Mg2Ti3O8 in C2/m by hybrid DFT (HSE06) → volume of the unit cell 281.0 Å³, number of atoms in the cell 26
Fe5ZrB2 in Immm by DFT (r2SCAN) → volume of the unit cell (Z = 2) 178.9 Å³
GaAuMg2Se4 in I-42m by PET-MAD-S 1.6 (machine-learned potential) → volume of the unit cell (Z = 2) 405.4 Å³, volume per atom 25.34 Å³
CrAlLi2S4 in P2/m by DFT (PBE) → volume of the unit cell 127.3 Å³, number of atoms in the cell 8